First-principles data

PBE predicts that Sr2ScNbO6 (P4/mmm) has a unit cell volume (10 atoms) of 136.7 Å³.

r2SCAN+U gives MoNbCl6 (No. 5) a unit cell volume of 415.5 Å³ and a number of atoms in the cell of 16.

rVV10 predicts that ZnNS3 (No. 12) has a unit cell volume of 354.9 Å³, a number of atoms in the cell of 20 and a volume per atom of 17.75 Å³.

PBEsol gives HfPt2Ge3 (Pm) a unit cell volume (Z = 1) of 113.0 Å³.

r2SCAN predicts that Ag3MgCa2 (No. 194) has a unit cell volume (Z = 2) of 273.5 Å³ and a volume per atom of 22.79 Å³.

r2SCAN gives TeSe (No. 216) a unit cell volume of 301.1 Å³, a number of atoms in the cell of 8 and a volume per atom of 37.63 Å³.

LDA gives chromium disilicide (No. 181) a unit cell volume (Z = 3) of 101.9 Å³.

PBE gives TiYO2S (No. 123) a unit cell volume (Z = 1) of 73.26 Å³.

bond-order (force field) gives ZnCdTe2 (No. 156) a unit cell volume of 122.8 Å³, a number of formula units Z of 1 and a volume per atom of 30.70 Å³.

PBEsol gives AlIn3Te4 (I422) a unit cell volume of 465.5 Å³, a number of atoms in the cell of 16 and a volume per atom of 29.09 Å³.

r2SCAN+rVV10 predicts that C8H14N2O2 (No. 2) has a unit cell volume of 412.4 Å³ and a number of formula units Z of 2.

PBEsol predicts that Lu4GaTe3 (Cmmm) has a unit cell volume of 414.9 Å³, a number of atoms in the cell of 16 and a volume per atom of 25.93 Å³.

PBEsol predicts that ZnHgCd3STe4 (No. 8) has a unit cell volume (20 atoms) of 615.6 Å³.

PBEsol gives AlGa2In3P6 (No. 8) a unit cell volume (24 atoms) of 544.4 Å³.

r2SCAN predicts that TiLiRbO3 (No. 63) has a unit cell volume (Z = 4) of 316.6 Å³.

SevenNet-0 (machine-learned potential) predicts that Li3NaI4 (No. 221) has a unit cell volume (8 atoms) of 234.0 Å³.

r2SCAN predicts that Cd2Zn4S5Se (R3m) has a unit cell volume (hexagonal axes) of 790.0 Å³ and a number of formula units Z of 3.

r2SCAN gives W2GaCuO8 (No. 15) a unit cell volume of 517.8 Å³ and a number of formula units Z of 4.

r2SCAN gives NBBF (No. 5) a unit cell volume (72 atoms) of 753.8 Å³.

r2SCAN predicts that W4Ge3 (No. 129) has a unit cell volume (42 atoms) of 642.2 Å³.

PBE predicts that lithium carbonate (No. 15) has a unit cell volume (Z = 4) of 217.0 Å³.

r2SCAN predicts that Rb2TeI2Cl4 (C2/m) has a unit cell volume of 657.0 Å³, a number of atoms in the cell of 18 and a volume per atom of 36.50 Å³.

PBEsol predicts that Cd3HgS2Se2 (No. 160) has a unit cell volume (hexagonal axes, 24 atoms) of 507.1 Å³ and a volume per atom of 21.13 Å³.

r2SCAN+rVV10 gives LiBeN (R3m) a unit cell volume (hexagonal axes, 9 atoms) of 72.54 Å³.

r2SCAN predicts that CuPrO2 (No. 194) has a unit cell volume of 141.5 Å³ and a number of formula units Z of 2.

r2SCAN+rVV10 predicts that LuSi3O (No. 164) has a unit cell volume of 704.8 Å³ and a number of formula units Z of 8.

PBEsol predicts that ZrTi2B2 (I4/mmm) has a unit cell volume (Z = 2) of 125.2 Å³ and a volume per atom of 12.52 Å³.

PBEsol predicts that RuCoFeGe (No. 160) has a unit cell volume (hexagonal axes) of 146.3 Å³ and a number of formula units Z of 3.

r2SCAN+U+rVV10 predicts that MnLiRb2Cl5 (No. 36) has a unit cell volume (Z = 4) of 957.6 Å³.

HSE06 predicts that AlCo2LaO5 (No. 4) has a unit cell volume (Z = 4) of 482.8 Å³ and a volume per atom of 13.41 Å³.

r2SCAN predicts that BeZnSi2As4 (I-4) has a unit cell volume (Z = 2) of 322.7 Å³ and a volume per atom of 20.17 Å³.

PET-OMat-S (machine-learned potential) gives Sr4CaSe3S2 (No. 8) a unit cell volume of 580.6 Å³ and a number of formula units Z of 2.